- zircon (ZrSiO4), pair made of a fluorine-on-oxygen substitution and a silicon vacancy: HSE06 (remark: F_O–v_Si(+1) can rearrange into a lower defect; the host may rearrange around F_O–v_Si(+1); F_O–v_Si can rearrange into a lower defect; shallow levels aren't counted) maximum stable defect charge q 1 e
- InGaZnO4 [P2/m], Ga on Zn's site next to Zn on Ga's site, an ordered alloy: HSE06 (remark: shallow levels aren't counted) maximum stable defect charge q 1 e, most negative thermodynamically stable charge state 0 e